Q: What does r2SCAN+rVV10 with HSE06 band edges give for Si vacancy in Sr3SiO [Pnma] (remark: further charges may be stable)?
A: The transition level above valence band (+2/+1) is 0.69 eV, the transition level below conduction band (+2/+1) is 0.02 eV, the transition level above valence band (+1/0) is 0.70 eV and the transition level below conduction band (+1/0) is 0.01 eV.

Q: What does hybrid DFT (HSE06) give for the Se–Ni complex (Se_Si–Ni_i) in silicon?
A: The transition level above valence band (+2/+1) is 0.48 eV, the transition level below conduction band (+2/+1) is 0.67 eV, the transition level above valence band (+1/0) is 0.78 eV and the transition level below conduction band (+1/0) is 0.36 eV.

Task: estimate the hybrid DFT (HSE06) result for O on F's site in ZnRhF5 [C2/c] (site 4e at 0 0.12 0.25).
Answer: transition level above valence band (0/-1) 2.14 eV and transition level below conduction band (0/-1) 1.09 eV

Task: estimate the hybrid DFT (HSE06) result for interstitial Cu in amorphous ZrSiO4 (mean over sites) (remark: this method failed its lab check; a learned potential made the glass).
Answer: transition level above valence band (+1/-1) 4.71 eV and transition level below conduction band (+1/-1) 0.85 eV

Q: What does hybrid DFT (HSE06) give for substitutional Nd on the Zr site (Nd_Zr) in HfZr3O8 [I-42m, No. 121] (site 2b at 0 0 0.5) (remark: 4f levels left out)?
A: The transition level above valence band (+1/-1) is 1.16 eV and the transition level below conduction band (+1/-1) is 4.68 eV.

Q: What does hybrid DFT (HSE06) give for a vacant Cs site (Va_Cs) in cesium nitrite [P3_121, No. 152] (remark: further charges may be stable)?
A: The transition level above valence band (0/-1) is 0.62 eV and the transition level below conduction band (0/-1) is 3.68 eV.

Q: What does r2SCAN+rVV10 with HSE06 band edges give for a vacant Ca site (Va_Ca) in SrCaSe2 [P4/nmm, No. 129]?
A: The transition level above valence band (-1/-2) is 1.03 eV and the transition level below conduction band (-1/-2) is 1.96 eV.

Task: estimate the hybrid DFT (HSE06) result for Be vacancy in ZnBeSi2N4 [I-4].
Answer: transition level above valence band (+2/+1) 0.23 eV, transition level below conduction band (+2/+1) 4.55 eV, transition level above valence band (+1/0) 0.99 eV, transition level below conduction band (+1/0) 3.80 eV, transition level above valence band (0/-1) 1.00 eV and transition level below conduction band (0/-1) 3.78 eV